Simulation summary

CaAg10Zn2 in Fmmm by r2SCAN meta-GGA -> elastic tensor component C11 138 GPa, elastic tensor component C12 67.1 GPa, elastic tensor component C13 60.6 GPa, elastic tensor component C22 119 GPa, elastic tensor component C23 85.0 GPa, elastic tensor component C33 120 GPa
CaZnO2 in Pna21 by r2SCAN meta-GGA -> elastic tensor component C44 45.3 GPa, elastic tensor component C55 37.5 GPa, elastic tensor component C66 25.7 GPa
epsilon-Ag3Sn in Pmmn by r2SCAN meta-GGA -> elastic tensor component C11 131 GPa, elastic tensor component C12 73.7 GPa, elastic tensor component C13 72.6 GPa, elastic tensor component C22 124 GPa, elastic tensor component C23 71.2 GPa, elastic tensor component C33 118 GPa
Y2MgZn7 in P-4m2 by r2SCAN meta-GGA -> elastic tensor component C11 83.8 GPa, elastic tensor component C12 80.7 GPa, elastic tensor component C13 61.2 GPa, elastic tensor component C33 110 GPa, elastic tensor component C44 46.6 GPa, elastic tensor component C66 46.5 GPa
Zr6NiZn2 in P-62m by r2SCAN meta-GGA -> elastic tensor component C11 172 GPa, elastic tensor component C12 80.0 GPa, elastic tensor component C13 66.8 GPa, elastic tensor component C33 166 GPa, elastic tensor component C44 39.0 GPa
BaMnFeF7 in C2/c by r²SCAN+U -> elastic tensor component C11 90.5 GPa, elastic tensor component C12 57.0 GPa, elastic tensor component C13 41.7 GPa, elastic tensor component C22 115 GPa, elastic tensor component C23 46.6 GPa, elastic tensor component C33 124 GPa
La2NiPt3Al4 in P-4m2 by r2SCAN meta-GGA (remark: elastically unstable) -> elastic tensor component C11 158 GPa, elastic tensor component C12 89.9 GPa, elastic tensor component C13 106 GPa, elastic tensor component C33 157 GPa, elastic tensor component C44 19.9 GPa, elastic tensor component C66 -3.8 GPa
FePd3 in I4/mmm by r2SCAN meta-GGA -> elastic tensor component C11 234 GPa, elastic tensor component C12 163 GPa, elastic tensor component C13 158 GPa, elastic tensor component C33 247 GPa, elastic tensor component C44 97.7 GPa, elastic tensor component C66 97.7 GPa
Ba2CrO4 in P21/c by r²SCAN+U -> elastic tensor component C11 90.4 GPa, elastic tensor component C12 44.1 GPa, elastic tensor component C13 47.3 GPa, elastic tensor component C22 157 GPa, elastic tensor component C23 48.1 GPa, elastic tensor component C33 104 GPa
Y2ReB6 in Pbam by r2SCAN meta-GGA -> elastic tensor component C44 199 GPa, elastic tensor component C55 204 GPa, elastic tensor component C66 198 GPa
SrCa8Ir2 in C2/m by r2SCAN meta-GGA -> elastic tensor component C46 -3.6 GPa
RuPdZnAl in F-43m by r2SCAN meta-GGA -> elastic tensor component C11 299 GPa, elastic tensor component C12 142 GPa, elastic tensor component C44 114 GPa
Ca2TiO4 in Fddd by r2SCAN meta-GGA -> elastic tensor component C11 158 GPa, elastic tensor component C12 46.1 GPa, elastic tensor component C13 65.9 GPa, elastic tensor component C22 178 GPa, elastic tensor component C23 42.9 GPa, elastic tensor component C33 227 GPa
Mg3FeAl8Si10O36 in C2 by r²SCAN+U -> elastic tensor component C46 2.3 GPa
CrP2Se6 in R3 by r²SCAN+rVV10 -> elastic tensor component C11 66.3 GPa, elastic tensor component C12 26.8 GPa, elastic tensor component C13 6.0 GPa, elastic tensor component C33 26.4 GPa, elastic tensor component C44 6.8 GPa, elastic tensor component C14 0.2 GPa
MnFe3Cr2(PO4)6 in P1 by r²SCAN+U -> elastic tensor component C44 52.5 GPa, elastic tensor component C55 49.9 GPa, elastic tensor component C66 40.4 GPa, elastic tensor component C14 -0.8 GPa, elastic tensor component C15 -18.1 GPa, elastic tensor component C16 11.6 GPa